First-principles data

r2SCANh gives brannerite-type V₂MgO₆ in C2/m, #12 a volume of the conventional unit cell (Z = 2) of 202.3 Å³.
DFT (r2SCAN) gives TiMnKS₃ in P-1, #2 a volume of the conventional unit cell of 517.4 Å³ and a number of formula units Z of 4.
PET-OMat-S (machine-learned potential) gives AlTe in Fm-3m a volume of the conventional unit cell (Z = 4) of 201.1 Å³.
SevenNet-0 (machine-learned potential) gives Cu3In2AlO6 in C2/m a volume of the conventional unit cell (Z = 2) of 308.3 Å³ and a volume per atom of 12.85 Å³.
DFT-PBEsol gives delta′-Ti₂N a volume of the conventional unit cell of 148.1 Å³ and a number of formula units Z of 4.
DFT-PBEsol predicts that Y₂S₂Te in Immm, #71 has a volume of the conventional unit cell of 291.4 Å³, a number of atoms in the cell of 10 and a volume per atom of 29.14 Å³.
DFT (LDA) gives B2 NiAl in Pm-3m a volume of the conventional unit cell of 22.78 Å³ and a number of formula units Z of 1.
DFT (r2SCAN) predicts that ZrHfON₂ in Ibca, #73 has a volume of the conventional unit cell (Z = 16) of 1028 Å³ and a volume per atom of 12.85 Å³.
EAM (force field) gives Au₂Ag₅ in C2/m, #12 a volume of the conventional unit cell (14 atoms) of 238.1 Å³.
DFT-PBEsol gives NaAlSe2 in I-42d a volume of the conventional unit cell (16 atoms) of 412.5 Å³ and a volume per atom of 25.78 Å³.
DFT-PBE predicts that K₂ClI in P4/mmm, #123 has a volume of the conventional unit cell of 161.1 Å³ and a number of formula units Z of 1.
PET-OMat-S (machine-learned potential) gives Al₆Ga₂Ru in P-62m, #189 a volume of the conventional unit cell of 146.9 Å³ and a number of atoms in the cell of 9.
DFT (r2SCAN) gives CuLiNa₁₄Si₁₆O₁₆N₁₆ in P1, #1 a volume of the conventional unit cell of 732.2 Å³, a number of atoms in the cell of 64 and a volume per atom of 11.44 Å³.
DFT-PBEsol predicts that HP3-SiS₂ has a volume of the conventional unit cell of 260.5 Å³ and a number of formula units Z of 4.
N12 predicts that ordered LaAl₀.₂₅In₀.₇₅O in I4mm, #107 has a volume of the conventional unit cell (24 atoms) of 546.2 Å³.
revPBE predicts that K in Im-3m, #229 has a volume of the conventional unit cell (2 atoms) of 159.1 Å³.